1. Ba2 O6 Pm1 Sb1 (Fm-3m, #225): r2SCAN meta-GGA unit cell volume 628.8 Å³, number of atoms in the cell 40
2. Bi2 O1 Sr4 (I4/mmm, #139): DFT (PBEsol) unit cell volume 430.8 Å³, number of formula units Z 2, volume per atom 30.77 Å³
3. Ag3 Bi2 Fr1 K2 (R-3m, #166): r2SCAN meta-GGA unit cell volume (hexagonal axes) 829.5 Å³, number of formula units Z 3
4. Al1 Cu2 O4 Sc1 (C2/m, #12): DFT (PBEsol) unit cell volume 181.2 Å³, number of formula units Z 2